Computed values

ZrBaO3 in Imma, #74 was studied in DFT (r2SCAN), where its ⟨ħω_LO⟩ equals 69 meV.
Within DFT (r2SCAN), Bi2Ba3O6 in I4/mmm, #139 is found to have a ⟨ħω_LO⟩ of 50 meV.
NbSr3NaO6 in R-3c, #167 was studied in DFT (r2SCAN), where its ⟨ħω_LO⟩ equals 67 meV.
TaRhO4 in I4_1md, #109 was studied in DFT (r2SCAN), where its ⟨ħω_LO⟩ equals 54 meV.
Within DFT (r2SCAN), PdSrTeO6 in P312, #149 is found to have a ⟨ħω_LO⟩ of 49 meV.
Within DFT (r2SCAN), ordered Sn0.75Ge0.25O2 in Immm, #71 is found to have a ⟨ħω_LO⟩ of 73 meV.
Within DFT (r2SCAN), NbCu3TeSe3 in R3m, #160 is found to have a ⟨ħω_LO⟩ of 28 meV.
Within DFT (r2SCAN), ZnCaOS in Cmc2_1, #36 is found to have a ⟨ħω_LO⟩ of 52 meV.
AgP2 in P2_1/c, #14 was studied in DFT (r2SCAN), where its ⟨ħω_LO⟩ equals 17 meV.
Within r2SCAN+rVV10 and r2SCAN, Zn2P2S6 in R-3, #148 is found to have a ⟨ħω_LO⟩ of 27 meV.
Within r2SCAN+rVV10 and r2SCAN, K2Pd3Se4 in Fddd is found to have a ⟨ħω_LO⟩ of 14 meV.
TiGeTe4 in Cmc2_1, #36 was studied in r2SCAN+rVV10 and r2SCAN, where its ⟨ħω_LO⟩ equals 16 meV.